Simulation summary

L12 NbRh3 | PBEsol, quasi-harmonic to first order | linear thermal expansivity α averaged from 300 K to 1000 K using the PBEsol functional: 8.0 ppm/K | PBEsol coefficient of linear thermal expansion (CLTE) at 300 K, averaged over the three axes: 7.5 ppm/K | thermodynamic Gruneisen parameter γth from PBEsol at T = 300 K: 2.26